Q: What does r²SCAN+rVV10 give for Ga2AlAsTe3 (Cm) (at 300 K)?
A: The phonon frequency below which 50% of the heat is carried is 45 1/cm and the phonon frequency below which 90% of the heat is carried is 90 1/cm.

Q: What does r²SCAN give for AlNb2 (I4/mmm)?
A: The atomic volume is 17 Å^3/atom.

Q: What does PBEsol give for RbCsHCl (R3m) (+1.6% biaxial strain in the (0001) plane)?
A: The lowest q = 0 optical phonon frequency ν_opt (minus sign if imaginary) is 49.47 1/cm.

Task: estimate the r²SCAN+rVV10 result for C14H16NiO2P2Se4 (P-1).
Answer: energy separation between the two highest valence bands 0.02 eV

Task: estimate the r²SCAN result for Al2Ga3Y (C2/c).
Answer: imaginary dielectric function ε2 (interband only) at 0.5 eV 75, imaginary dielectric function ε2 (interband only) at 0.75 eV 71, imaginary dielectric function ε2 (interband only) at 1 eV 61, imaginary dielectric function ε2 (interband only) at 1.25 eV 54, imaginary dielectric function ε2 (interband only) at 1.5 eV 43 and imaginary dielectric function ε2 (interband only) at 2 eV 35

Task: estimate the HSE06 + SOC result for AsTeSe2 (P1).
Answer: intrinsic Seebeck coefficient at 900 K -151 μV/K

Task: estimate the r²SCAN result for Au2LaSb (Pmmn).
Answer: antimony 5s occupation number per atom 1.7, EF-referenced center of mass of the occupied Sb 5s partial DOS -9.70 eV, antimony 5p occupation number per atom 3.6 and EF-referenced center of mass of the occupied Sb 5p partial DOS -3.47 eV

Q: What does PET-OMAD-S (machine-learned potential) give for InGaTe (P3m1)?
A: The lowest q = 0 optical phonon frequency ν_opt (minus sign if imaginary) is 71.91 1/cm.

Task: estimate the SevenNet-l3i5 (machine-learned potential) result for PbSr4O5 (I4/mmm).
Answer: lowest q = 0 optical phonon frequency ν_opt (minus sign if imaginary) -205.7 1/cm

Q: What does r²SCAN give for the (112) face of Zn4PS2Br (I-42m)?
A: The surface energy σ is 0.5 J/m2.

Task: estimate the HSE06 result for Li substituting for Pd in kotulskite (PdTe) (P63/mmc) (1 in 16).
Answer: electronic DOS in a window of about ±0.4 eV centered on the Fermi energy 0.409 states/eV per atom

Q: What does PBEsol give for GaZnTi (P-6m2)?
A: The formation energy is -0.4 eV per atom.

Task: estimate the r²SCAN result for Ti2Ni2RhIrAl2 (P-4m2).
Answer: E_coh with spin-orbit coupling 5.50 eV per atom

Q: What does r²SCAN give for τ-boride Al2Co21B6?
A: The G is 92 GPa and the elastic modulus is 245 GPa.

Q: What does r²SCAN+rVV10 shifted to the HSE06 gap give for NpAgLiBr6 (P-31c)?
A: The computed absorption onset energy minus bandgap is 0.07 eV, the E_onset (direct absorption, α = 10/μm) is 2.83 eV, the α_direct at λ = 589 nm is 0.00 per μm and the ideal solar conversion efficiency of a 0.5 micron thick PV cell without phonon-assisted absorption is 10.1 %.

Q: What does r²SCAN+U give for FeSb3P4O16 (Pm)?
A: The iron 3d occupation number per atom is 5.6, the VBM-referenced center of mass of the occupied Fe 3d partial DOS is -7.32 eV, the antimony 5s occupation number per atom is 1.7, the VBM-referenced center of mass of the occupied Sb 5s partial DOS is -6.48 eV, the antimony 5p occupation number per atom is 1.3 and the VBM-referenced center of mass of the occupied Sb 5p partial DOS is -5.33 eV.